Computed values

- CuAu2 (space group I4/mmm): DFT (r2SCAN) shear modulus 27 GPa, Young's modulus 77 GPa
- monoclinic C$_{18}$H$_{14}$O (space group No. 4): r2SCAN+SOC r2SCAN gap with the coupling 2.69 eV
- monoclinic C$_{6}$H$_{5}$O$_{3}$PSn (space group No. 9): r2SCAN+rVV10 nearest neighbours (H–C) 1.08 Å, nearest neighbours (C–C) 1.39 Å, nearest neighbours (P–O) 1.53 Å, nearest neighbours (Sn–O) 2.09 Å
- hexagonal Ti$_{6}$MnP$_{2}$ (space group No. 189): DFT (r2SCAN) resistivity times mean free path along worst axis 38.8 ×10⁻¹⁶ Ω m², spin polarisation of current 43 %
- tetragonal KHgF (space group No. 129): r2SCAN+rVV10 electron mass (in the ab plane) 0.26 m_e, electron mass (along c) 2.4 m_e
- tetragonal Ti$_{4}$NiIr$_{3}$ (space group No. 139): DFT (r2SCAN) states at Fermi level with spin-orbit coupling 1.05 per eV per atom, cohesive energy with spin-orbit coupling 6.08 eV/atom
- C5H4LiNO3S (space group P-1): r2SCAN+rVV10 shifted to the HSE06 gap refractive index at long wavelengths 1.71, electronic permittivity 2.92, refractive index at 589 nm 1.74, birefringence at long wavelengths 0.269, birefringence at 589 nm 0.298, Abbe number 30
- Ni2PtAl3 (space group P-3m1): DFT (r2SCAN) colour CIELAB (L*) 67, colour CIELAB (a*) 1, colour CIELAB (b*) -12, colour CIELAB (C*) 12